- CdInPSe (R3m), P on Se's site, in the growth that favours it most: r2SCAN+rVV10 with HSE06 band edges formation energy with Fermi level at valence band top (charge +1) 1.34 eV, formation energy with Fermi level at valence band top (charge 0) 1.25 eV, formation energy with Fermi level at valence band top (charge -1) 1.29 eV
- Ge2ON2 (Cmc21), interstitial O, in equilibrium with the phases into which the crystal would decompose: r2SCAN with HSE06 band edges (remark: further charges may be stable) formation energy with Fermi level at valence band top (charge 0) 3.82 eV, formation energy with Fermi level at valence band top (charge -1) 6.70 eV, formation energy with Fermi level at valence band top (charge -2) 9.20 eV
- orthorhombic Rh2BaGe4S6 (Pbca, No. 61), Ba monovacancy, in the growth environment that most promotes this defect: r2SCAN with HSE06 band edges (remark: further charges may be stable) formation energy with Fermi level at valence band top (charge -2) 2.89 eV
- trigonal ScCuS2 (P3m1, No. 156), Cu self-interstitial, in the growth environment that most promotes this defect: r2SCAN with HSE06 band edges formation energy with Fermi level at valence band top (charge +1) -0.38 eV, formation energy with Fermi level at valence band top (charge 0) 1.48 eV
- tetragonal ordered Mg0.5Zn0.5Te (P-4m2, No. 115), Co at the Mg position, in the growth environment that most promotes this defect: r2SCAN+rVV10 with HSE06 band edges (remark: further charges may be stable) formation energy with Fermi level at valence band top (charge +2) 1.07 eV, formation energy with Fermi level at valence band top (charge +1) 0.46 eV, formation energy with Fermi level at valence band top (charge 0) 0.43 eV, formation energy with Fermi level at valence band top (charge -1) 2.27 eV, formation energy with Fermi level at valence band top (charge -2) 5.68 eV
- orthorhombic zinc germanium nitride, Sb at the Ge position, chemical potentials set by the host's decomposition products: r2SCAN with HSE06 band edges (remark: further charges may be stable) formation energy with Fermi level at valence band top (charge +1) 0.48 eV
- 2H-molybdenum disulfide (P63/mmc, No. 194), Mg at the Mo position, in the growth environment that most promotes this defect: r2SCAN+rVV10 with HSE06 band edges (remark: further charges may be stable) formation energy with Fermi level at valence band top (charge +1) 4.37 eV, formation energy with Fermi level at valence band top (charge 0) 3.93 eV, formation energy with Fermi level at valence band top (charge -1) 4.26 eV, formation energy with Fermi level at valence band top (charge -2) 5.15 eV
- rhombohedral ordered Sn0.5Ge0.5Te (R3m, No. 160), F at the Te position, at (0, 0, 0.78) on Wyckoff site 3a, growth optimized to form this defect: r2SCAN+rVV10 with HSE06 band edges (remark: further charges may be stable) formation energy with Fermi level at valence band top (charge +1) 1.22 eV, formation energy with Fermi level at valence band top (charge -1) 1.33 eV
- cubic In6PtGe2O9 (Fm-3m, No. 225), Ge self-interstitial, in the growth environment that most promotes this defect: r2SCAN with HSE06 band edges (remark: further charges may be stable) formation energy with Fermi level at valence band top (charge +2) 2.02 eV, formation energy with Fermi level at valence band top (charge +1) 3.82 eV, formation energy with Fermi level at valence band top (charge 0) 5.38 eV
- cotunnite-type calcium hydride (Pnma, No. 62), Y at the Ca position, in the growth environment that most promotes this defect: r2SCAN with HSE06 band edges formation energy with Fermi level at valence band top (charge +1) -2.66 eV, formation energy with Fermi level at valence band top (charge 0) 1.13 eV
- tetragonal BiSrS2F (P4/nmm, No. 129), Li at the Sr position, in the growth environment that most promotes this defect: r2SCAN+rVV10 with HSE06 band edges (remark: further charges may be stable; By its imaginary polar vibration the perfect crystal would distort at 0 K, and these numbers are for the undistorted form) formation energy with Fermi level at valence band top (charge 0) 2.01 eV, formation energy with Fermi level at valence band top (charge -1) 2.10 eV
- orthorhombic potassium triniobate (Cmcm, No. 63), K self-interstitial, in the growth environment that most promotes this defect: r2SCAN with HSE06 band edges (remark: further charges may be stable) formation energy with Fermi level at valence band top (charge +1) -2.95 eV
- cubic ordered Cd0.125Zn0.875Se (F-43m, No. 216), N at the Se position, at (0.87, 0.87, 0.87), Wyckoff 16e, for the growth condition that minimizes the defect's E_f: r2SCAN with HSE06 band edges formation energy with Fermi level at valence band top (charge 0) 2.95 eV, formation energy with Fermi level at valence band top (charge -1) 3.07 eV
- rhombohedral InScS2 (R-3m, No. 166), S monovacancy, in the growth environment that most promotes this defect: r2SCAN with HSE06 band edges formation energy with Fermi level at valence band top (charge +2) 0.99 eV, formation energy with Fermi level at valence band top (charge 0) 2.17 eV
- tetragonal Li8N2Te (I41md, No. 109), F at the Te position, in the growth environment that most promotes this defect: r2SCAN with HSE06 band edges formation energy with Fermi level at valence band top (charge +1) -0.49 eV, formation energy with Fermi level at valence band top (charge 0) 1.23 eV, formation energy with Fermi level at valence band top (charge -1) 3.59 eV
- CaLaAgTe3 (P21/m), Zr on La's site, in the growth that favours it most: r2SCAN+rVV10 with HSE06 band edges formation energy with Fermi level at valence band top (charge +1) 0.52 eV, formation energy with Fermi level at valence band top (charge 0) 1.55 eV, formation energy with Fermi level at valence band top (charge -1) 3.00 eV
- rhombohedral barium hexafluorogermanate (R-3m, No. 166), K at the Ba position, in the growth environment that most promotes this defect: r2SCAN with HSE06 band edges (remark: further charges may be stable) formation energy with Fermi level at valence band top (charge 0) 0.97 eV, formation energy with Fermi level at valence band top (charge -1) 3.00 eV
- tetragonal AgYTe2 (P-421m, No. 113), Zr at the Y position, in the growth environment that most promotes this defect: r2SCAN+rVV10 with HSE06 band edges formation energy with Fermi level at valence band top (charge +1) 0.23 eV, formation energy with Fermi level at valence band top (charge 0) 1.00 eV, formation energy with Fermi level at valence band top (charge -1) 2.38 eV
- brownmillerite GaScSr2O5, N at the O position, 4b site (0.25, 0.66, 0.34), under growth conditions most favorable to the defect: r2SCAN with HSE06 band edges formation energy with Fermi level at valence band top (charge +2) 1.71 eV, formation energy with Fermi level at valence band top (charge 0) 2.09 eV, formation energy with Fermi level at valence band top (charge -1) 3.70 eV
- monoclinic MgCa5Te6 (C2/m, No. 12), Te monovacancy, 4i site at (0.26, 0, 0.74), under the growth conditions most favorable for the defect: r2SCAN+rVV10 with HSE06 band edges (remark: further charges may be stable) formation energy with Fermi level at valence band top (charge +2) -0.69 eV, formation energy with Fermi level at valence band top (charge +1) 0.57 eV, formation energy with Fermi level at valence band top (charge 0) 2.29 eV
- tetragonal DyPS4 (I41/acd, No. 142), As at the S position, 32g position, fractional coordinates 0.09, 0.11, 0.0, growth environment where the defect forms most readily: r2SCAN with HSE06 band edges (remark: further charges may be stable) formation energy with Fermi level at valence band top (charge +3) -0.37 eV, formation energy with Fermi level at valence band top (charge +2) 0.00 eV, formation energy with Fermi level at valence band top (charge +1) 0.22 eV, formation energy with Fermi level at valence band top (charge 0) 2.02 eV, formation energy with Fermi level at valence band top (charge -1) 3.52 eV
- Mg2Sn2As3P (C2), Sn vacancy, in the growth that favours it most: r2SCAN+rVV10 with HSE06 band edges (remark: further charges may be stable) formation energy with Fermi level at valence band top (charge +2) 1.68 eV, formation energy with Fermi level at valence band top (charge +1) 1.84 eV, formation energy with Fermi level at valence band top (charge 0) 2.13 eV, formation energy with Fermi level at valence band top (charge -1) 3.80 eV, formation energy with Fermi level at valence band top (charge -2) 5.32 eV, formation energy with Fermi level at valence band top (charge -3) 7.40 eV
- 1T-hafnium diselenide, Se monovacancy, in the growth environment that most promotes this defect: r2SCAN+rVV10 with HSE06 band edges (remark: further charges may be stable) formation energy with Fermi level at valence band top (charge +2) -0.07 eV, formation energy with Fermi level at valence band top (charge +1) 1.04 eV, formation energy with Fermi level at valence band top (charge 0) 2.18 eV
- stannite copper zinc germanium selenide (I-42m, No. 121), Ge monovacancy, in the growth environment that most promotes this defect: r2SCAN with HSE06 band edges formation energy with Fermi level at valence band top (charge +2) 2.91 eV, formation energy with Fermi level at valence band top (charge +1) 3.14 eV, formation energy with Fermi level at valence band top (charge -1) 3.67 eV, formation energy with Fermi level at valence band top (charge -2) 3.90 eV, formation energy with Fermi level at valence band top (charge -3) 5.01 eV
- cubic InIrZrMg (F-43m, No. 216), Sn at the In position, in the growth environment that most promotes this defect: r2SCAN with HSE06 band edges formation energy with Fermi level at valence band top (charge +1) -0.21 eV, formation energy with Fermi level at valence band top (charge 0) 0.88 eV
- monoclinic SnPt2Ti2Si (Pm, No. 6), Sb at the Si position, 1b site (0.62, 0.5, 0.37), under growth conditions most favorable to the defect: r2SCAN with HSE06 band edges (remark: further charges may be stable) formation energy with Fermi level at valence band top (charge +1) -1.02 eV, formation energy with Fermi level at valence band top (charge 0) 0.39 eV
- orthorhombic CaAlO4B (Ccc2, No. 37), antisite B on the Al sublattice, in the growth environment that most promotes this defect: r2SCAN with HSE06 band edges formation energy with Fermi level at valence band top (charge +1) -1.01 eV, formation energy with Fermi level at valence band top (charge 0) 0.39 eV
- K3Zn2F7 (I4/mmm), interstitial Zn, in the growth that favours it most: r2SCAN with HSE06 band edges (remark: further charges may be stable) formation energy with Fermi level at valence band top (charge +2) -4.86 eV, formation energy with Fermi level at valence band top (charge 0) 3.70 eV
- triclinic Sn3In4O12 (P1, No. 1), Sb at the Sn position, at (0.4, 0.69, 0.86) on Wyckoff site 1a, growth optimized to form this defect: r2SCAN with HSE06 band edges (remark: further charges may be stable; Its formation energy is below zero at every Fermi level, so either the crystal takes up this defect in bulk, or a competing phase that would limit it isn't listed) formation energy with Fermi level at valence band top (charge +1) -3.46 eV
- orthorhombic BaNaP3O9 (P212121, No. 19), F at the O position, at (0.01, 0.06, 0.93) on Wyckoff site 4a, growth optimized to form this defect: r2SCAN with HSE06 band edges formation energy with Fermi level at valence band top (charge +1) -2.84 eV, formation energy with Fermi level at valence band top (charge 0) 2.46 eV, formation energy with Fermi level at valence band top (charge -1) 6.37 eV